First-principles data

r2SCAN+rVV10 gives C16H12F3N3O3S in P-1 an energy above hull of 282 meV/atom, a cohesive energy of 5.08 eV/atom and a density of 1.70 g/cm³.
r2SCAN+rVV10 and r2SCAN predicts that AgInSiSe4 in I-4 has a largest longitudinal e of 0.22 C/m², a largest longitudinal d of 4.4 pC/N, a largest shear d of 8.9 pC/N, a size of hydrostatic d of 0.0 pC/N, a largest longitudinal g of 49.0 mV m/N and a largest thickness coupling k2 of 0.7 %.